Simulation summary

Q: What does r2SCAN give for In₅AuCa (space group P4/mmm)?
A: The mean Bader effective charge QB of Ca is 1.30 e, the mean Bader effective charge QB of Au is -1.11 e and the mean Bader effective charge QB of In is -0.04 e.

Q: What does r2SCAN+rVV10 give for CuNaRb₄O₂Se (space group P4/mmm)?
A: The me* (DOS) is 0.52 m0, the effective density of states in the conduction band at 300 K is 9.5e+18 cm⁻³, the gap to the next-higher conduction band is 1.41 eV, the hole mass is 4.5 m0, the hole DOS mass mdh is 12 m0 and the effective density of states for holes at T = 300 K is 1.1e+21 cm⁻³.

Q: What does r2SCAN+rVV10 give for YPSe2S2 (space group P-1)?
A: The elastic constant C11 is 74.9 GPa, the elastic constant C12 is 16.7 GPa, the elastic constant C13 is 17.5 GPa, the elastic constant C22 is 62.9 GPa, the elastic constant C23 is 10.8 GPa and the elastic constant C33 is 25.1 GPa.

Q: What does r2SCAN give for Sn₂PbBa₃O₉ (space group P-3m1)?
A: The nearest-neighbour Sn–O distance is 2.06 Å, the nearest-neighbour Pb–O distance is 2.15 Å and the nearest-neighbour Ba–O distance is 2.95 Å.

Q: What does r2SCAN+rVV10 give for Mg3Ga2Cl8 (space group C2/m)?
A: The hole DOS mass mdh is 2.3 m0, the effective density of states for holes at T = 300 K is 8.9e+19 cm⁻³ and the VB1–VB2 splitting is 0.24 eV.

Q: What does GAM give for Co₄HfGe₆ (space group I-42m)?
A: The density of states within about 0.4 eV of the Fermi energy is 0.522 states/eV per atom.

Task: estimate the r2SCAN result for HfEuF₇ (space group P2₁).
Answer: occupation n_5d per Eu atom 0.9, Eu 5d-band center vs. VBM (occupied states) -3.34 eV, occupation n_4f per Eu atom 6.1, Eu 4f-band center vs. VBM (occupied states) -0.54 eV, occupation n_5d per Hf atom 1.4 and Hf 5d-band center vs. VBM (occupied states) -3.77 eV

Q: What does r2SCAN+U+rVV10 shifted to the HSE06 gap give for VYKBr₆ (space group P-31c)?
A: The n(E ⊥ c) at 589 nm is 1.83 and the index of refraction for c-polarized light (589 nm) is 1.80.